Computed values

- KAg5F8 [P1]: r²SCAN shifted to the HSE06 gap refractive index extrapolated to infinite wavelength 2.41, electronic part of the relative permittivity (ε_el) 5.81, refractive index at 589 nm 1.47, long-wavelength refractive-index anisotropy 1.098, 589 nm birefringence 0.210, direct absorption onset at α = 1 μm⁻¹ 1.17 eV
- LaAs2P [Pm]: HSE06 with spin–orbit coupling lowest principal conductivity over scattering time at 300 K without doping 0.33 ×10¹⁸ per Ω m s, lowest principal conductivity over scattering time at 600 K without doping 0.93 ×10¹⁸ per Ω m s, lowest principal conductivity over scattering time at 900 K without doping 1.9 ×10¹⁸ per Ω m s